Calculated properties

compound & symmetry & method & result \\
\hline
CsErS$_2$ & R$\bar{3}$m & DFT-PBEsol & cell volume V (hexagonal axes) 333.6 Å³; number of atoms in the cell 12; volume per atom 27.80 Å³ \\
WCr & Imma & r2SCAN+rVV10 & cell volume V 109.1 Å³; number of formula units Z 4 \\
MgCd2ZnTe4 & P3m1 & MACE-MPA-0+D3(BJ) (machine-learned potential) & cell volume V 264.3 Å³; number of atoms in the cell 8 \\
Ba3TiO5 & I4/mcm & rigid-ion Morse (force field) & cell volume V 648.0 Å³; number of formula units Z 4; volume per atom 18.00 Å³ \\
La$_2$Ni$_2$In & P4/mbm & DFT (r2SCAN) & cell volume V 225.0 Å³; number of atoms in the cell 10 \\
Sr2Lu2Cu2SeS5 & Cm & DFT-PBEsol & cell volume V (24 atoms) 494.5 Å³ \\
Ra$_3$CaO$_4$ & Cmmm & r2SCAN+D4 & cell volume V (16 atoms) 334.4 Å³ \\
KBeInCl$_4$ & P2$_1$/m & r2SCAN+rVV10 & cell volume V 355.7 Å³; number of atoms in the cell 14; volume per atom 25.41 Å³ \\
Ti$_4$CoNi$_3$Si$_4$ & Pm & PET-OMat-S (machine-learned potential) & cell volume V (Z = 1) 157.7 Å³ \\
CsGa$_3$ & I$\bar{4}$m2 & PET-OMat-S (machine-learned potential) & cell volume V (24 atoms) 653.0 Å³ \\
Si$_2$HfVN$_4$ & R3m & PET-OMat-S (machine-learned potential) & cell volume V (hexagonal axes) 227.8 Å³; number of atoms in the cell 24; volume per atom 9.491 Å³ \\
LaAuSn & P6$_3$mc & PET-OMat-S (machine-learned potential) & cell volume V (6 atoms) 158.9 Å³ \\